Crystal	Space group	Theory	E_above_hull [meV/atom]	Cohesion energy [eV atom⁻¹]	Electronic DOS g(EF) [per eV per atom]	γ_bare [mJ/(mol K²)]	D_calc [g/cm³]	DFT+SOC formation energy [eV atom⁻¹]
Mo3OsBe8	P3m1	r2SCAN	0.0	4.98	0.26	7.4	7.55	-0.363